Crystal  Symmetry  Case  Functional  Result
barium aluminum selenide (BaAl2Se4)  P4/nbm, tetragonal  (100) surface plane, top layer 2 Se, then BaAl2  r2SCAN+rVV10  filled surface states above valence top 0.20 eV; tensile surface stress averaged over directions 0.5 N/m
SrGeO3  Pm-3m  (100) surface, ending in half a plane of SrO over GeO2  r2SCAN  filled surface states above valence top 0.59 eV; tensile surface stress averaged over directions -1.5 N/m
Bi2B8O15  P-1  (100) surface, ending in BiB2O7 over BO  r2SCAN  filled surface states above valence top 0.38 eV; empty surface states below conduction bottom 1.00 eV; tensile surface stress averaged over directions -0.2 N/m
4H-silicon carbide(10-10) surface  -  top layer SiC, then Si2C2  r2SCAN  filled surface states above valence top 0.66 eV; empty surface states below conduction bottom 1.03 eV; tensile surface stress averaged over directions -0.1 N/m
cadmium sulfate(112) surface  Cmcm, orthorhombic  top layer O, then O and O  r2SCAN  filled surface states above valence top 0.14 eV; tensile surface stress averaged over directions 0.4 N/m
cuspidine-type La4Ga2O9(010) surface  -  top layer 2 Ga, then 2 O, a half layer of O, 2 O and 2 La  r2SCAN  filled surface states above valence top 0.35 eV; empty surface states below conduction bottom 0.66 eV; tensile surface stress averaged over directions 0.5 N/m
zinc arsenate(001) surface  P21/c, monoclinic  top layer a half layer of Zn, then O  r2SCAN  filled surface states above valence top 0.30 eV; tensile surface stress averaged over directions -1.0 N/m
C24H22Na2O12P4(110) surface  P-1, triclinic  top layer H (out of H3C2PO), then 2 O, HO, a half layer of H, a half layer of H, HC, P, H2C2PO (out of H3C2PO) and C  r2SCAN+rVV10  filled surface states above valence top 0.21 eV; tensile surface stress averaged over directions 0.3 N/m
tin(IV) selenite(10-2) surface  P21/c, monoclinic  top layer O, then O and O  r2SCAN  filled surface states above valence top 1.17 eV; empty surface states below conduction bottom 0.19 eV; tensile surface stress averaged over directions 1.1 N/m
CaZrGeO5(10-2) surface  P-1, triclinic  top layer O, then O and O  r2SCAN  filled surface states above valence top 1.43 eV; tensile surface stress averaged over directions 1.5 N/m
CaReO4Cl·2H2O(110) surface  Cmcm, orthorhombic  top layer O, then Cl  r2SCAN  filled surface states above valence top 0.67 eV; tensile surface stress averaged over directions 0.5 N/m
barium copper oxide (Ba2Cu2O5)  Pna21, orthorhombic  (100) surface plane, top layer O (out of BaO), then Cu, Ba (out of BaO) and O  r2SCAN  filled surface states above valence top 0.56 eV; tensile surface stress averaged over directions 1.0 N/m